DFT results

- Ni2Zr3PdSi3 in P3m1: PBE unit cell volume (Z = 1) 158.9 Å³
- Bi2Se2Te in Immm: PBEsol unit cell volume 333.5 Å³, number of formula units Z 2
- CrMnZnTe3 in Pm: r2SCAN+rVV10 unit cell volume (12 atoms) 304.4 Å³, volume per atom 25.37 Å³
- RuFe in P4/nmm: PBEsol unit cell volume 96.91 Å³, number of atoms in the cell 8